DFT results

TaFe₃Ba₃Si₂O₁₄ in P321 by r2SCAN+U and HSE06 -> largest longitudinal component of the piezoelectric stress tensor in any direction 0.44 C m⁻², longitudinal piezoelectric d constant maximised over direction 6.8 pC/N, highest shear-mode piezoelectric charge coefficient 13.6 pC/N, abs(d_h) 0.0 pC/N, piezoelectric voltage constant g_33 maximized over crystal orientation 61.2 mV m/N, max. thickness-mode k² 1.4 %
α-AlLi₃F₆ by r2SCAN meta-GGA -> largest longitudinal component of the piezoelectric stress tensor in any direction 0.21 C m⁻², longitudinal piezoelectric d constant maximised over direction 2.1 pC/N, highest shear-mode piezoelectric charge coefficient 4.2 pC/N, abs(d_h) 1.2 pC/N, piezoelectric voltage constant g_33 maximized over crystal orientation 30.8 mV m/N, max. thickness-mode k² 0.5 %
BiBa₄AsO in I4mm by r2SCAN+rVV10 and r2SCAN -> largest longitudinal component of the piezoelectric stress tensor in any direction 0.31 C m⁻², longitudinal piezoelectric d constant maximised over direction 6.1 pC/N, highest shear-mode piezoelectric charge coefficient 5.7 pC/N, abs(d_h) 2.4 pC/N, piezoelectric voltage constant g_33 maximized over crystal orientation 42.0 mV m/N, max. thickness-mode k² 1.0 %
Ca2CrVO7 in Cm by r2SCAN+U and HSE06 -> largest longitudinal component of the piezoelectric stress tensor in any direction 0.44 C m⁻², longitudinal piezoelectric d constant maximised over direction 5.0 pC/N, highest shear-mode piezoelectric charge coefficient 13.6 pC/N, abs(d_h) 1.0 pC/N, piezoelectric voltage constant g_33 maximized over crystal orientation 55.7 mV m/N, max. thickness-mode k² 1.5 %